Computed values

2D heterostructure WSi$_2$N$_4$/molybdenum sulfide selenide by r2SCAN+rVV10 => binding energy 19.33 meV/Å², spacing 3.337 Å, interface dipole -0.141 eV
2D heterostructure molybdenum ditelluride/PtSTe by r2SCAN+rVV10 => binding energy 15.7 meV/Å², spacing 3.88 Å, interface dipole 0.00877 eV
2D heterostructure PtSeTe/Mo$_{0.25}$W$_{0.75}$S$_2$ by r2SCAN+rVV10 => binding energy 15.94 meV/Å², spacing 3.617 Å, interface dipole -0.089 eV
PtSTe on Mo0.5W0.5Se2 by r2SCAN+rVV10 => binding energy 16.0 meV/Å², spacing 3.69 Å, interface dipole -0.0774 eV
2D heterostructure germanium monohydride/hafnium diselenide by r2SCAN+rVV10 (remark: unreliable, as it has next to no gap) => binding energy 8.74 meV/Å², spacing 2.705 Å, interface dipole -0.077 eV
2D heterostructure lead iodide/bismuth oxyiodide by r2SCAN+rVV10 => binding energy 9.38 meV/Å², spacing 3.77 Å
2D heterostructure MoSeTe/Mo$_{0.5}$W$_{0.5}$S$_2$ by r2SCAN+rVV10 => binding energy 17.64 meV/Å², spacing 3.666 Å, interface dipole -0.097 eV
2D heterostructure Bi$_2$Te$_2$S/molybdenum trioxide by r2SCAN+rVV10 (remark: unreliable, as it has next to no gap) => binding energy 12.08 meV/Å²
2D heterostructure tungsten ditelluride/molybdenum disulfide by r2SCAN+rVV10 => binding energy 17.69 meV/Å², spacing 3.637 Å, interface dipole -0.116 eV
MoTeS on WS2 by r2SCAN+rVV10 => binding energy 17.8 meV/Å², spacing 3.37 Å, interface dipole 0.0539 eV
2D heterostructure molybdenum diselenide/WTeSe by r2SCAN+rVV10 => binding energy 17.4 meV/Å², spacing 3.52 Å, interface dipole 0.0116 eV
2D heterostructure hafnium disulfide/MoSi$_2$N$_4$ by r2SCAN+rVV10 => binding energy 16.8 meV/Å², spacing 3.30 Å, interface dipole 0.102 eV
2D heterostructure indium monoselenide/bismuth oxybromide by r2SCAN+rVV10 => binding energy 10.97 meV/Å², spacing 3.482 Å, interface dipole 0.045 eV
2D heterostructure magnesium bromide/bismuth selenide by r2SCAN+rVV10 => binding energy 10.5 meV/Å², spacing 3.54 Å, interface dipole -0.0780 eV
2D heterostructure gallium(II) sulfide/molybdenum disulfide by r2SCAN+rVV10 => binding energy 15.0 meV/Å², spacing 3.42 Å, interface dipole -0.0615 eV
2D heterostructure WSeTe/PtTeSe by r2SCAN+rVV10 (remark: unreliable, as it has next to no gap) => binding energy 16.71 meV/Å², spacing 3.659 Å, interface dipole -0.309 eV
2D heterostructure platinum ditelluride/gallium(II) sulfide by r2SCAN+rVV10 => binding energy 12.83 meV/Å², spacing 3.625 Å, interface dipole 0.076 eV
2D heterostructure hafnium trisulfide/tin diselenide by r2SCAN+rVV10 => binding energy 14.8 meV/Å², spacing 3.38 Å, interface dipole -0.0814 eV
2D heterostructure HfSeS/MoTeSe by r2SCAN+rVV10 => binding energy 15.44 meV/Å², spacing 3.424 Å, interface dipole 0.022 eV
MoSSe on MoTeS by r2SCAN+rVV10 => binding energy 17.9 meV/Å², spacing 3.44 Å, interface dipole -0.106 eV
2D heterostructure In2Se3-tet/antimony telluride by r2SCAN+rVV10 => binding energy 13.8 meV/Å², spacing 3.52 Å, interface dipole 0.132 eV
Bi2Te2S on phosphorene by r2SCAN+rVV10 => binding energy 16.59 meV/Å², spacing 3.543 Å, interface dipole -0.054 eV
2D heterostructure hafnium nitride bromide/phosphorene by r2SCAN+rVV10 => binding energy 15.49 meV/Å², spacing 3.516 Å, interface dipole -0.104 eV
2D heterostructure tin monosulfide/zirconium nitride bromide by r2SCAN+rVV10 => binding energy 14.57 meV/Å², spacing 3.504 Å, interface dipole 0.094 eV
2D heterostructure PbBi$_2$Te$_4$/tin diselenide by r2SCAN+rVV10 => binding energy 13.36 meV/Å², spacing 3.492 Å, interface dipole -0.124 eV
2D heterostructure molybdenum sulfide selenide/tin diselenide by r2SCAN+rVV10 => binding energy 15.08 meV/Å², spacing 3.388 Å, interface dipole 0.061 eV
2D heterostructure bismuth telluride/MoSi$_2$N$_4$ by r2SCAN+rVV10 => binding energy 15.74 meV/Å², spacing 3.531 Å
BN on GeI2 by r2SCAN+rVV10 => binding energy 12.9 meV/Å², spacing 3.61 Å, interface dipole -0.0914 eV
2D heterostructure WSeTe/hafnium diselenide by r2SCAN+rVV10 (remark: unreliable, as it has next to no gap) => binding energy 15.9 meV/Å², spacing 3.69 Å
2D heterostructure platinum disulfide/tin diselenide by r2SCAN+rVV10 => binding energy 13.6 meV/Å², spacing 3.40 Å, interface dipole 0.0603 eV
2D heterostructure MoSi$_2$N$_4$/bismuth oxyiodide by r2SCAN+rVV10 => binding energy 15.4 meV/Å², spacing 3.51 Å
2D heterostructure PtSeS/tungsten sulfoselenide by r2SCAN+rVV10 => binding energy 16.15 meV/Å², spacing 3.337 Å, interface dipole 0.069 eV